{"compound": "hexagonal MgAl11", "space_group": "P6/mmm, #191", "method": "DFT (r2SCAN)", "elastic constant C11 [GPa]": 136, "elastic constant C12 [GPa]": 67.2, "elastic constant C13 [GPa]": 45.9, "elastic constant C33 [GPa]": 128, "elastic constant C44 [GPa]": 15.0}
{"compound": "Ba2LuCu3O7", "space_group": "Pmmm", "method": "DFT (r2SCAN)", "elastic constant C44 [GPa]": 55.9, "elastic constant C55 [GPa]": 46.3, "elastic constant C66 [GPa]": 101}
{"compound": "hexagonal KZn(CO3)F", "space_group": "P-6c2, #188", "method": "DFT (r2SCAN)", "elastic constant C11 [GPa]": 103, "elastic constant C12 [GPa]": 44.7, "elastic constant C13 [GPa]": 41.6, "elastic constant C33 [GPa]": 96.8, "elastic constant C44 [GPa]": 16.0}
{"compound": "FeCu3Al6", "space_group": "P3m1", "method": "DFT (r2SCAN)", "elastic constant C11 [GPa]": 223, "elastic constant C12 [GPa]": 72.1, "elastic constant C13 [GPa]": 42.7, "elastic constant C33 [GPa]": 283, "elastic constant C44 [GPa]": 78.5, "elastic constant C14 [GPa]": 7.8}
{"compound": "monoclinic CsZn4(BO3)3", "space_group": "P2/c, #13", "method": "DFT (r2SCAN)", "elastic constant C46 [GPa]": 8.1}
{"compound": "triclinic Ba2CuTeO6", "space_group": "P-1, #2", "method": "DFT (r2SCAN)", "elastic constant C44 [GPa]": 35.2, "elastic constant C55 [GPa]": 34.0, "elastic constant C66 [GPa]": 47.2, "elastic constant C14 [GPa]": 6.4, "elastic constant C15 [GPa]": -2.4, "elastic constant C16 [GPa]": -0.6}
{"compound": "rhombohedral YAu3Al7", "space_group": "R-3c, #167", "method": "DFT (r2SCAN)", "elastic constant C11 [GPa]": 184, "elastic constant C12 [GPa]": 74.6, "elastic constant C13 [GPa]": 66.0, "elastic constant C33 [GPa]": 244, "elastic constant C44 [GPa]": 83.3, "elastic constant C14 [GPa]": -2.0}
{"compound": "orthorhombic Co4Ir5", "space_group": "Immm, #71", "method": "DFT (r2SCAN)", "elastic constant C11 [GPa]": 560, "elastic constant C12 [GPa]": 111, "elastic constant C13 [GPa]": 210, "elastic constant C22 [GPa]": 467, "elastic constant C23 [GPa]": 259, "elastic constant C33 [GPa]": 358}
{"compound": "SmMn6Ge6", "space_group": "P6/mmm", "method": "DFT (r2SCAN)", "elastic constant C11 [GPa]": 250, "elastic constant C12 [GPa]": 63.5, "elastic constant C13 [GPa]": 54.5, "elastic constant C33 [GPa]": 313, "elastic constant C44 [GPa]": 79.5}
{"compound": "half-Heusler TaFeSb", "space_group": "F-43m, #216", "method": "DFT (r2SCAN)", "elastic constant C11 [GPa]": 359, "elastic constant C12 [GPa]": 105, "elastic constant C44 [GPa]": 83.4}
{"compound": "tetragonal Ag2Au5Zn", "space_group": "I4/mmm, #139", "method": "DFT (r2SCAN)", "elastic constant C11 [GPa]": 155, "elastic constant C12 [GPa]": 125, "elastic constant C13 [GPa]": 125, "elastic constant C33 [GPa]": 160, "elastic constant C44 [GPa]": 34.6, "elastic constant C66 [GPa]": 31.8}
{"compound": "orthorhombic SrLaAgTe2Se", "space_group": "Cmcm, #63", "method": "r²SCAN+rVV10", "elastic constant C44 [GPa]": 17.4, "elastic constant C55 [GPa]": 23.0, "elastic constant C66 [GPa]": 32.1}
{"compound": "tetragonal BaCaLa2Ru", "space_group": "P4/mmm, #123", "method": "DFT (r2SCAN)", "elastic constant C11 [GPa]": 65.4, "elastic constant C12 [GPa]": 29.5, "elastic constant C13 [GPa]": 15.9, "elastic constant C33 [GPa]": 49.6, "elastic constant C44 [GPa]": 13.1, "elastic constant C66 [GPa]": 22.4}
{"compound": "AgAu4", "space_group": "I4/m", "method": "DFT (r2SCAN)", "elastic constant C11 [GPa]": 169, "elastic constant C12 [GPa]": 127, "elastic constant C13 [GPa]": 133, "elastic constant C33 [GPa]": 162, "elastic constant C44 [GPa]": 33.5, "elastic constant C66 [GPa]": 26.7}
{"compound": "C12H10I3N2Sb", "space_group": "P-1", "method": "r²SCAN+rVV10", "elastic constant C45 [GPa]": -1.2, "elastic constant C46 [GPa]": 0.3, "elastic constant C56 [GPa]": 0.1}
{"compound": "Pt3Si2", "space_group": "Cmcm", "method": "DFT (r2SCAN)", "elastic constant C11 [GPa]": 226, "elastic constant C12 [GPa]": 176, "elastic constant C13 [GPa]": 186, "elastic constant C22 [GPa]": 322, "elastic constant C23 [GPa]": 201, "elastic constant C33 [GPa]": 369}
{"compound": "tetragonal Hf6MoAl", "space_group": "I4/mmm, #139", "method": "DFT (r2SCAN)", "elastic constant C11 [GPa]": 187, "elastic constant C12 [GPa]": 85.4, "elastic constant C13 [GPa]": 99.0, "elastic constant C33 [GPa]": 155, "elastic constant C44 [GPa]": 84.9, "elastic constant C66 [GPa]": 60.3}
{"compound": "orthorhombic Ca3Ga2GeSi", "space_group": "Imm2, #44", "method": "DFT (r2SCAN)", "elastic constant C44 [GPa]": 29.0, "elastic constant C55 [GPa]": 42.9, "elastic constant C66 [GPa]": 40.6}
{"compound": "monoclinic Y3Te2Se", "space_group": "C2/m, #12", "method": "r²SCAN+rVV10", "elastic constant C11 [GPa]": 111, "elastic constant C12 [GPa]": 42.5, "elastic constant C13 [GPa]": 58.4, "elastic constant C22 [GPa]": 112, "elastic constant C23 [GPa]": 57.8, "elastic constant C33 [GPa]": 99.3}
{"compound": "Ba2Pt2GaSn3", "space_group": "Cm", "method": "DFT (r2SCAN)", "elastic constant C44 [GPa]": 49.0, "elastic constant C55 [GPa]": 20.4, "elastic constant C66 [GPa]": 15.4, "elastic constant C15 [GPa]": 2.9, "elastic constant C25 [GPa]": -1.4, "elastic constant C35 [GPa]": 0.2}
{"compound": "CoSbAsO6", "space_group": "P-31c", "method": "r²SCAN+U", "elastic constant C11 [GPa]": 345, "elastic constant C12 [GPa]": 164, "elastic constant C13 [GPa]": 75.4, "elastic constant C33 [GPa]": 185, "elastic constant C44 [GPa]": 56.7, "elastic constant C15 [GPa]": -7.4}
{"compound": "orthorhombic AgScZrS4", "space_group": "Imma, #74", "method": "DFT (r2SCAN)", "elastic constant C44 [GPa]": 33.3, "elastic constant C55 [GPa]": 34.3, "elastic constant C66 [GPa]": 16.8}
{"compound": "tetragonal SmTe2 (samarium ditelluride)", "space_group": "P4/nmm, #129", "method": "r²SCAN+rVV10", "elastic constant C11 [GPa]": 95.8, "elastic constant C12 [GPa]": 61.0, "elastic constant C13 [GPa]": 34.5, "elastic constant C33 [GPa]": 120, "elastic constant C44 [GPa]": 29.8, "elastic constant C66 [GPa]": 29.4}
{"compound": "orthorhombic La3ScO6", "space_group": "Cmc21, #36", "method": "DFT (r2SCAN)", "elastic constant C11 [GPa]": 186, "elastic constant C12 [GPa]": 71.5, "elastic constant C13 [GPa]": 82.2, "elastic constant C22 [GPa]": 178, "elastic constant C23 [GPa]": 74.7, "elastic constant C33 [GPa]": 243}
{"compound": "tetragonal Ca2MnF6", "space_group": "P42/mnm, #136", "method": "r²SCAN+U", "elastic constant C11 [GPa]": 87.9, "elastic constant C12 [GPa]": 74.2, "elastic constant C13 [GPa]": 61.7, "elastic constant C33 [GPa]": 150, "elastic constant C44 [GPa]": 25.1, "elastic constant C66 [GPa]": 68.9}
{"compound": "cubic TaRu3", "space_group": "Pm-3m, #221", "method": "DFT (r2SCAN)", "elastic constant C11 [GPa]": 418, "elastic constant C12 [GPa]": 241, "elastic constant C44 [GPa]": 185}
{"compound": "monoclinic Sr3CaIr2O9", "space_group": "P21/c, #14", "method": "DFT (r2SCAN)", "elastic constant C11 [GPa]": 217, "elastic constant C12 [GPa]": 113, "elastic constant C13 [GPa]": 110, "elastic constant C22 [GPa]": 213, "elastic constant C23 [GPa]": 101, "elastic constant C33 [GPa]": 238}
{"compound": "monoclinic Ca3Al2P4", "space_group": "C2/c, #15", "method": "DFT (r2SCAN)", "elastic constant C11 [GPa]": 120, "elastic constant C12 [GPa]": 31.5, "elastic constant C13 [GPa]": 38.9, "elastic constant C22 [GPa]": 146, "elastic constant C23 [GPa]": 34.1, "elastic constant C33 [GPa]": 95.2}
{"compound": "ScTiN", "space_group": "Pnma", "method": "DFT (r2SCAN)", "elastic constant C11 [GPa]": 315, "elastic constant C12 [GPa]": 62.6, "elastic constant C13 [GPa]": 33.5, "elastic constant C22 [GPa]": 305, "elastic constant C23 [GPa]": 56.6, "elastic constant C33 [GPa]": 249}
{"compound": "hexagonal SrSb", "space_group": "P63/mmc, #194", "method": "r²SCAN+rVV10", "elastic constant C11 [GPa]": 63.3, "elastic constant C12 [GPa]": 32.8, "elastic constant C13 [GPa]": 17.5, "elastic constant C33 [GPa]": 75.0, "elastic constant C44 [GPa]": 25.2}
{"compound": "ScNi3", "space_group": "R-3m", "method": "DFT (r2SCAN)", "elastic constant C11 [GPa]": 270, "elastic constant C12 [GPa]": 125, "elastic constant C13 [GPa]": 106, "elastic constant C33 [GPa]": 297, "elastic constant C44 [GPa]": 64.2, "elastic constant C14 [GPa]": 13.3}
{"compound": "monoclinic MgV2O4", "space_group": "Cm, #8", "method": "r²SCAN+U", "elastic constant C46 [GPa]": 22.5}